Simulation summary

At the r2SCAN level, As$_{3}$GeHf$_{2}$ (P$\bar{4}$m2) shows a shear modulus of 56 GPa and a Young's modulus of 144 GPa. According to SevenNet-l3i5 (machine-learned potential), Fe$_{4}$Ga$_{3}$Ge (P4/mmm) has a lowest optical phonon at the zone centre (negative if imaginary) of 83.11 cm⁻¹. At the r2SCAN+U level, O$_{9}$Sr$_{2}$V$_{3}$ (P2$_{1}$/c) shows a hole mass (at 6° from the normal to the bc plane) of 36 m_e. According to r2SCAN+rVV10, AuPS$_{4}$ (P$\bar{1}$) has a hole mass (at 48° from b) of 1.1 m_e, a hole mass (at 32° from the normal to the ab plane) of 1.3 m_e and a hole mass (at 29° from a) of 1.9 m_e. At the r2SCAN level, CCoMgY$_{2}$ (P4/mmm) shows an interband ε2 (3 eV) of 12 and an interband ε2 (5 eV) of 5.0. At the HSE06 level, CN$_{3}$TaW$_{3}$ (P3m1) shows an energy of formation of 0.01 eV/atom. At the r2SCAN level, the (10$\bar{1}$4) face of double perovskite GeLa$_{2}$MgO$_{6}$ (terminated by O over O and La$_{2}$MgGeO$_{2}$, from the bulk band edges) shows a surface ionization energy of 6.69 eV. According to r2SCAN, Al$_{2}$Cu$_{3}$La (Cmcm) has a nearest neighbours (Cu–Al) of 2.46 Å, a nearest neighbours (Cu–Cu) of 2.47 Å and a nearest neighbours (La–Cu) of 3.10 Å. According to r2SCAN, ScHf3 (P63/mmc) has an electrons per atom (filled shells, Sc 3d) of 1.8, a band centre from the Fermi level (filled shells, Sc 3d) of -1.34 eV, an electrons per atom (filled shells, Hf 5d) of 3.1 and a band centre from the Fermi level (filled shells, Hf 5d) of -1.41 eV. According to r2SCAN+rVV10 and r2SCAN, CdZnTe2 (I-42d) (remark: signs depend on the cell's orientation) has a piezoelectric stress coefficient (e14) of 0.04 C/m² and a piezoelectric stress coefficient (e36) of 0.03 C/m². At the r2SCAN+rVV10 level, FrNa$_{2}$Se$_{4}$Ta (I$\bar{4}$2m) shows a mean Bader basin volume (Fr) of 42.6 Å³, a mean Bader basin volume (Na) of 11.4 Å³, a mean Bader basin volume (Ta) of 16.2 Å³ and a mean Bader basin volume (Se) of 45.1 Å³. According to PBEsol, AlFeSi (I4mm) has a net moment of 0.30 μB/atom. According to r2SCAN, CoFe$_{2}$ (Cmcm) has a bulk modulus of 194 GPa. At the r2SCAN level, LaZrAs (P4/nmm) shows a volume of 25.2 Å³/atom. At the r2SCAN level, Ag$_{4}$AuMg (C2/m) shows a mean Bader charge (Mg) of 1.59 e, a mean Bader charge (Ag) of -0.22 e and a mean Bader charge (Au) of -0.69 e. According to r2SCAN, Nb$_{2}$O$_{7}$Sr$_{2}$ (C2/m) has an electron mass (along a) of 0.98 m_e and an electron mass (normal to the ab plane) of 32 m_e. According to HSE06, Rb2LiRuCl6 (P-3m1) has a calculated band gap of 2.05 eV. According to r2SCAN, ordered TiTa$_{0.8}$Nb$_{0.2}$ (C2/m) has an elastic constant (C46) of 2.0 GPa. According to LDA, BrHIY (P6$_{3}$mc) (+2% uniaxial strain along [0001]) has a volume of 23.0 Å³/atom. According to r2SCAN, BHf$_{2}$Rh$_{6}$ (Fm$\bar{3}$m) has an absorption of a small sphere in water (400 to 700 nm) of 8.4 μm²/μm³ and an absorption of a small sphere in water (700 to 1350 nm) of 6.0 μm²/μm³. At the r2SCAN+U+rVV10 level, CdMn2Br6 (C2/m) shows an energy above hull of 2 meV/atom and a density of 4.69 g/cm³. At the r2SCAN level, Au$_{4}$CaSr$_{2}$Zn$_{3}$ (P$\bar{4}$m2) shows a states at the Fermi level of 0.47 per eV per atom. According to r2SCAN, the point defect $\mathrm{Va_{Co}}^{×}$ in Co$_{3}$Pt$_{5}$ (P4/mmm) (site 2h at 0.5 0.5 0.38, Co-rich) has a unrelaxed formation energy of 1.55 eV and a change of net moment of -2.2 μB. According to r2SCAN+U, KMoO$_{8}$P$_{2}$ (P2$_{1}$/c) has an energy above hull of 0.0 meV/atom and a density of 3.12 g/cm³. At the r2SCAN level, Rb4LiZn3F12 (Im-3m) (remark: metallic, and in good metals electrons carry most of the heat) shows a bulk over shear modulus of 2.01, a longitudinal sound speed of 4.69 km/s, a transverse sound speed of 2.56 km/s, a mean sound speed of 2.86 km/s, a Debye temperature of 355 K and a minimum lattice thermal conductivity of 0.95 W/(m K). At the SOGGA level, AlCo$_{3}$Mo$_{2}$ (Cmmm) (on the lattice of Ti2Co3Al) shows a density of states within about 0.2 eV of the Fermi level of 1.129 states/eV per atom. At the r2SCAN level, HfZrC2 (P4/mmm) shows a plasma energy of 3.3 eV, a root mean square Fermi speed of 0.67 ×10⁶ m/s, a coupling weighted logarithmic mean phonon energy of 40 meV, a coupling weighted root mean square phonon energy of 51 meV, a lambda times mean square phonon energy of 490 meV² and a phonon energy below which half of lambda lies of 56 meV. At the r2SCAN level, PdSn$_{2}$Y (P4/nmm) shows an electrons per atom (filled shells, Y 4d) of 2.0, a band centre from the Fermi level (filled shells, Y 4d) of -2.63 eV, an electrons per atom (filled shells, Pd 4d) of 9.3, a band centre from the Fermi level (filled shells, Pd 4d) of -3.70 eV, an electrons per atom (filled shells, Sn 5s) of 1.4 and a band centre from the Fermi level (filled shells, Sn 5s) of -7.65 eV. According to v2-sregTM, the (0001) face of Fe$_{3}$Si (P6$_{3}$/mmc) (4.1 Å film) has a net moment of 1.61 μB/atom. At the BLYP level, ferroelectric orthorhombic HfO$_{2}$ shows a hole mass (harmonic mean over directions) of 1.868 m_e. According to r2SCAN, NRe$_{2}$ (P6$_{3}$/mmc) has a mean Bader basin volume (Re) of 12.9 Å³ and a mean Bader basin volume (N) of 8.5 Å³. At the G0W0 with spin-orbit coupling level, ordered Mg$_{0.25}$Cd$_{0.75}$S (I$\bar{4}$2m) shows a calculated band gap of 3.06 eV.